Calculated properties

compound & theory & remark & electron barrier height [eV] & hole barrier height [eV] \\
\hline
MgY contact to InGaAs2(110) & r2SCAN with HSE06 band edges & this method failed its lab check & -0.01 & 0.53 \\
film of Ir(111) on Sc2O2S(0001) & r2SCAN+rVV10 with HSE06 band edges & this method failed a lab check: a barrier's change between two metals on one substrate & 1.64 & 1.61 \\
Zr2Rh contact to diamond(001) & r2SCAN with HSE06 band edges & this method failed its lab check & 3.97 & 1.32 \\
film of FeCo(110) on SiC2N4(110) & r2SCAN+rVV10 with HSE06 band edges & this method failed a lab check: a barrier's change between two metals on one substrate & 3.08 & 2.48 \\
Co(0001)/monolayer ZrS3 contact & r2SCAN+rVV10 with HSE06 band edges & the sheet didn't stay whole; this method failed a lab check: a barrier's change between two contacts, against spectra & 0.153 & 1.87 \\
film of LaZn(100) on NdNbO4(110) & r2SCAN+rVV10 with HSE06 band edges & this method failed a lab check: a barrier's change between two metals on one substrate; 4f levels left out & 0.573 & 4.61 \\
film of TmAu(100) on Ag2ZnSiO4(010) & r2SCAN+rVV10 with HSE06 band edges & this method failed a lab check: a barrier's change between two metals on one substrate; 4f levels left out & 0.22 & 1.96 \\
Bi contact to Cd2SeTe(001) & r2SCAN with HSE06 band edges & this method failed a lab check: a barrier's change between two contacts on one III–V crystal; this method failed a lab check: a barrier's change between two nitrides or other such compounds on Si or Ge & 0.348 & 0.749 \\